With r2SCAN, we obtain for La4CuGa3 in P4/mmm an intraband plasma frequency of 3.56 eV, a √⟨v_F²⟩ of 4.58 ×10⁵ m/s, a ρ_0λ product of 21.1 ×10⁻¹⁶ Ω m², a plasma frequency along the direction where it is lowest of 3.48 eV, a maximum Drude plasma frequency of 3.60 eV and a ρλ along the most favorable axis of 19.7 ×10⁻¹⁶ Ω m². With r²SCAN+rVV10, we obtain for BiHfTe in R-3m an intraband plasma frequency of 4.12 eV, a √⟨v_F²⟩ of 6.62 ×10⁵ m/s, a ρ_0λ product of 20.1 ×10⁻¹⁶ Ω m², a plasma frequency along the direction where it is lowest of 1.87 eV, a maximum Drude plasma frequency of 4.87 eV and a ρλ along the most favorable axis of 14.6 ×10⁻¹⁶ Ω m². Calculations on Ni9Ge2Si in P4/mmm with r2SCAN yield an intraband plasma frequency of 1.88 eV, a √⟨v_F²⟩ of 1.73 ×10⁵ m/s, a ρ_0λ product of 27.9 ×10⁻¹⁶ Ω m², a plasma frequency along the direction where it is lowest of 1.70 eV, a maximum Drude plasma frequency of 1.96 eV and a ρλ along the most favorable axis of 26.1 ×10⁻¹⁶ Ω m². With r2SCAN, we obtain for NiPdP in P-62m an intraband plasma frequency of 3.90 eV, a √⟨v_F²⟩ of 3.41 ×10⁵ m/s, a ρ_0λ product of 12.6 ×10⁻¹⁶ Ω m², a plasma frequency along the direction where it is lowest of 3.85 eV, a maximum Drude plasma frequency of 3.92 eV and a ρλ along the most favorable axis of 12.4 ×10⁻¹⁶ Ω m².